DFT results

As measured, NaOH (Cmcm) has a formation enthalpy of -426.6 kJ/mol, or -1.474 eV/atom (α, 298 K). We ran r2SCAN+rVV10 on α-NaOH [Cmcm] and found that its ΔEf is -1.46 eV/atom.

We ran r²SCAN on YIn2Al [No. 123] and found that its ΔEf is -0.45 eV/atom.

We ran r²SCAN on Ni2IrS4 [No. 74] and found that its ΔEf is -0.49 eV/atom.

When Sc2Ir5AlSi2 [No. 127] is calculated with r²SCAN, the ΔEf is -1.01 eV/atom.

We ran r²SCAN on Hf2Ni2Au [No. 127] (remark: doubtful: it includes the strain energy of another functional's geometry) and found that its ΔEf is -0.60 eV/atom.

When CoNi2In3 [P-3m1] is calculated with r2SCAN+rVV10, the ΔEf is -0.05 eV/atom.

When ordered Ga0.25Al0.75As0.5P0.25Sb0.25 [No. 6] is calculated with PET-OMat-S (machine-learned potential), the ΔEf is -0.35 eV/atom.

We ran r²SCAN on beta-Y2Si2O7 [C2/m] and found that its ΔEf is -3.50 eV/atom.

We ran r²SCAN on Cr4Ga [No. 166] and found that its ΔEf is -0.06 eV/atom.

We ran LDA on ordered Nb0.5Ta0.5Mo2 [No. 65] (remark: doubtful: it includes the strain energy of another functional's geometry) and found that its ΔEf is -0.13 eV/atom.

We ran RPA@r2SCAN on V2FeGa [Ama2] and found that its ΔEf is -0.24 eV/atom.

We ran r2SCAN+D3(BJ) on VSnS2Se2 [No. 6] (remark: doubtful) and found that its ΔEf is -0.66 eV/atom.

When Li2Cu2O(SO4)2 [No. 84] is calculated with r2SCAN+U, the ΔEf is -1.63 eV/atom.

When NiP3O9 [No. 2] is calculated with r2SCAN+U, the ΔEf is -2.04 eV/atom.

When Y11Pt4Ga9 [Cmmm] is calculated with r²SCAN, the ΔEf is -0.89 eV/atom.

When Tm2ZnS4 [No. 62] is calculated with revPBE+D3, the ΔEf is -1.77 eV/atom.

We ran r²SCAN on Cr2Pd9Pt [No. 123] and found that its ΔEf is -0.11 eV/atom.

When ordered BaRhSi1.5Ge1.5 [No. 5] is calculated with LAK (remark: doubtful: it includes the strain energy of another functional's geometry), the ΔEf is -0.44 eV/atom.

When Tl3TbAc2Te6 [C2/m] is calculated with r2SCAN+rVV10, the ΔEf is -1.29 eV/atom.

When Na2GeMoN4 [No. 82] is calculated with PBEsol, the ΔEf is -0.38 eV/atom.

When TiNiGa [No. 189] is calculated with PBEsol, the ΔEf is -0.60 eV/atom.

When TiTcN [No. 123] is calculated with r²SCAN, the ΔEf is -1.28 eV/atom.

We ran r²SCAN on Ba3CaGeN4 [No. 198] and found that its ΔEf is -0.55 eV/atom.

When Fe4TiSi3 [No. 123] is calculated with MS2, the ΔEf is -0.59 eV/atom.

We ran r²SCAN on Ge2TeI2 [No. 166] and found that its ΔEf is -0.17 eV/atom.

When Sc3Rh2Si4 [No. 62] is calculated with r²SCAN, the ΔEf is -1.02 eV/atom.

We ran r²SCAN on La2Au [Pnma] and found that its ΔEf is -0.63 eV/atom.

We ran PBEsol on CaPb4Se2S3 [No. 12] and found that its ΔEf is -0.86 eV/atom.

We ran r2SCAN+U+rVV10 on HgNi5Br12 [No. 12] and found that its ΔEf is -0.63 eV/atom.

When Hf2AsN [R3m] is calculated with r²SCAN, the ΔEf is -1.42 eV/atom.

When SrAgVTe3 [No. 11] is calculated with PBEsol, the ΔEf is -0.66 eV/atom.

We ran r²SCAN on YThFe2Rh2GeSi3 [No. 99] and found that its ΔEf is -0.83 eV/atom.